We ran r2SCAN+SOC on BaCaMgSb2 (Cmc21) (remark: The undoped crystal's own electrons and holes change the coefficient by 10 μV/K or more up to 10¹⁸ per cm³ at 600 K and up to 10¹⁹ at 900 K, and the second set's often at heavier doping and lower temperature too. Those values hang on the gap, and on giving electrons and holes the same relaxation time. r2SCAN usually makes a gap too narrow. HSE06 gives these bands a gap of 0.63 eV) and found that its undoped carriers of each sign (300 K) is 4.1e+14 per cm³, its undoped carriers of each sign (600 K) is 1.6e+17 per cm³ and its undoped carriers of each sign (900 K) is 1.6e+18 per cm³.
We ran HSE06+SOC on Ca3RhC3N3 (P6_3/m) and found that its undoped carriers of each sign (900 K) is 1.3e+17 per cm³.
We ran r2SCAN+SOC on gamma′-GaSe (R-3m) and found that its undoped carriers of each sign (900 K) is 1.1e+16 per cm³.
We ran r2SCAN+SOC on Ge3SeS2 (P21/m) (remark: The undoped crystal's own electrons and holes change the coefficient by 10 μV/K or more up to 10¹⁸ per cm³ at 600 K and up to 10¹⁹ at 900 K, and the second set's often at heavier doping and lower temperature too. Those values, of which some even have their sign reversed, hang on the gap, and on giving electrons and holes the same relaxation time. r2SCAN usually makes a gap too narrow. HSE06 gives these bands a gap of 0.88 eV) and found that its undoped carriers of each sign (300 K) is 1e+14 per cm³, its undoped carriers of each sign (600 K) is 1.2e+17 per cm³ and its undoped carriers of each sign (900 K) is 1.9e+18 per cm³.
When Bi2ErO4Cl (P4/mmm) is calculated with r2SCAN+SOC, the undoped carriers of each sign (900 K) is 1.6e+15 per cm³.
We ran HSE06+SOC on SrIrP (P213) and found that its undoped carriers of each sign (300 K) is 1.3e+21 per cm³, its undoped carriers of each sign (600 K) is 1.3e+21 per cm³ and its undoped carriers of each sign (900 K) is 1.3e+21 per cm³.
We ran HSE06+SOC on TaTe4 (P4/mcc) and found that its undoped carriers of each sign (300 K) is 1.2e+21 per cm³, its undoped carriers of each sign (600 K) is 1.2e+21 per cm³ and its undoped carriers of each sign (900 K) is 1.3e+21 per cm³.
When B1 HoAs is calculated with HSE06 hybrid DFT, the undoped carriers of each sign (300 K) is 2.8e+20 per cm³, the undoped carriers of each sign (600 K) is 2.9e+20 per cm³ and the undoped carriers of each sign (900 K) is 3.1e+20 per cm³.